Calculated properties

Formula	Space group	Case	Functional	Result
monoclinic AgHg2InSe4	No. 8	-	r²SCAN+rVV10	DOS at EF 0.007 per eV per atom
rhombohedral NaLi2Rh3S6	No. 148	-0.8% [0001] uniaxial strain	DFT-HSE06	electron effective mass 0.56 m0
TiP2Se6	Fdd2	-	r²SCANh	calculated minimum direct band gap 1.99 eV; calculated E_gap with SO coupling 1.93 eV; D_calc 3.62 g/cc; energy relative to competing phases -46 meV per atom
triclinic C11H10Cl2CuIN2S2	No. 2	-	r²SCAN+rVV10	mean N Bader volume 13.1 Å³; mean H Bader volume 6.6 Å³; mean Cu Bader volume 14.1 Å³; mean C Bader volume 10.2 Å³; mean S Bader volume 24.4 Å³; mean I Bader volume 48.7 Å³
rhombohedral In3Al2As2Sb3	No. 160	-	SevenNet-0+D3(BJ) (machine-learned potential)	lowest Γ-point phonon frequency excluding acoustic modes (imaginary reported as negative) 23.28 cm^-1
SnSi3C	Imm2	(010) surface, 3.8 Å film	DFT-HSE06	work function 4.45 eV
orthorhombic Sc2CrB6	No. 55	-	DFT-r2SCAN	resistivity–mean free path product along the worst axis 114 ×10⁻¹⁶ Ω m²
triclinic NiTa2Te2O10	No. 2	-	r²SCAN+U	electric field gradient Vzz at Ni 6.04 ×10²¹ V/m²; Ni-site field-gradient asymmetry parameter 0.60; magnitude of the Ni quadrupole coupling constant 23.6 MHz; max. NQR freq. (Ni) 12.5 MHz; electric field gradient Vzz at Ta -19.1 ×10²¹ V/m²; Ta-site field-gradient asymmetry parameter 0.51
monoclinic C14H14AgN5O2	No. 13	-	r²SCAN+rVV10	formation energy 0.00 eV/atom
GeSe(001)/AlP(110) heterointerface	-	-	r²SCAN+rVV10 with HSE06 band edges	valence-band offset (GeSe minus AlP) 0.81 eV; conduction-band offset (GeSe minus AlP) -0.13 eV
monoclinic RuPSe	No. 14	(010) facet, PSe termination above Ru	DFT-r2SCAN	surface energy per unit area 1.26 J m-2
monoclinic CuP2	No. 14	using the r²SCAN-relaxed structure	r²SCANh	calculated minimum direct band gap 1.52 eV
Rb3Cd2SbO6	C2/m	-	DFT-r2SCAN	effective mass of holes at 13° to the a-axis 2.5 m0; effective mass of holes in the b direction 5.1 m0; hole effective mass at 13° from the c* axis 5.9 m0
rhombohedral Zr2CN	No. 166	-	DFT-r2SCAN	energy of the highest-frequency phonon mode 79 meV
CaIrPt	Imma	-	DFT-r2SCAN	resistivity–mean free path product along the worst axis 19.1 ×10⁻¹⁶ Ω m²; spin polarization of the current -1 %
BaMg5O6	C2/m	-	r²SCAN, harmonic	frequency of the lowest-lying optic mode at the Brillouin-zone centre (r²SCAN, imaginary taken as negative) -130 cm^-1; r2SCAN wavenumber of the highest optical mode at Γ excluding the non-analytical term 596 cm^-1; r2SCAN frequency of the softest cell-doubling mode (imaginary shown as negative) -127 cm^-1; largest imaginary phonon frequency (r2SCAN, given as negative, 0 if none) -130 cm^-1; maximum phonon frequency (r2SCAN) 697 cm^-1